Task: estimate the Boltzmann equation in r2SCAN result for wurtzite-stannite Cu$_2$MgSiS$_4$.
Answer: off-diagonal share of the lattice thermal conductivity at 300 K from r2SCAN Boltzmann transport 3.72 %, max-to-min anisotropy ratio of the phonon thermal conductivity at 300 K from r²SCAN BTE calculations 1.28, lattice thermal conductivity along the least conductive direction at 300 K (r2SCAN) 4.15 W/m·K, mean phonon Γ/ω at 300 K (r2SCAN BTE) 2.71 % and κ$_l$,avg (300 K, phonon BTE, r2SCAN) 4.80 W/m·K

Task: estimate the vdW-DF2 result for a freestanding sheet of monoclinic MgGe$_2$I$_6$ (C2/m) (thickness of 2 layers).
Answer: calculated lowest direct bandgap 2.463 eV

Task: estimate the r2SCAN meta-GGA result for orthorhombic BaRhPdAl$_5$ (Imm2) (remark: metallic, and in good metals electrons carry most of the heat).
Answer: B/G 1.51, longitudinal speed of sound 4.95 km/s, S-wave velocity V$_S$ 2.93 km/s, v$_m$ 3.25 km/s, Debye temperature 358 K and lower limit of lattice thermal conductivity 0.82 W/m·K

Task: estimate the r2SCAN+U result for trigonal Sr$_3$Mn$_2$IrO$_9$ (P-3m1).
Answer: slope of ln(magnetic moment) vs. ln(volume) 1.19 and bulk modulus (K) 134 GPa

Task: estimate the r2SCAN meta-GGA result for PbFCl-type SmOCl (T = 300 K).
Answer: median v$_g$ of heat-carrying phonons along the κ$_{max}$ direction 2.1 km/s and median relaxation time τ of the heat carriers in the direction of maximum thermal conductivity 4.7 ps

Task: estimate the r2SCAN+rVV10 result for a film of bcc K (110) on cubic K$_2$Pt (111), coincidence cell 2.
Answer: shortest interatomic distance across the interface 3.30 Å and interface dipole 1.05 eV

Task: estimate the HSE06 hybrid DFT result for rhombohedral Zn$_3$BeS$_4$ (R3m).
Answer: average volume per atom 18.6 Å^3/atom

Task: estimate the DFT (PBEsol) result for tetragonal BaSr$_2$Zn (P4/mmm).
Answer: minimum optical phonon frequency ω$_{min}$ at the Γ point (imaginary modes negative) 36.92 cm⁻¹